crystal; functional; shortest distance across the interface [Å]; interface dipole barrier [eV]
MgAu(100) on top of PbBrF(001); r²SCAN+rVV10; 2.59; -0.979
bcc W(100) on top of monoclinic BiVO4(010); r²SCAN+rVV10; 1.93; -1.08
Nb3Au(100) on top of Ba4As2O(001); r²SCAN+rVV10; 2.86; 2.38
Y5Si3(10-10) on top of SrS(100); r²SCAN+rVV10; 2.77; 0.477